Simulation summary

r2SCAN gives the (0001) facet of Ba3(BO3)As [P63/mmc, #194] (top layer a half-occupied layer of As, then Ba, from the bulk band edges) a surface ionization potential (IP) of 4.6 eV.
HSEsol gives a neutral Ga-on-Zr antisite in LaZr2Ga2 [I4/mmm] (25-atom cell) a density of states N(E) averaged over approximately E_F ± 0.4 eV of 0.770 states/eV per atom.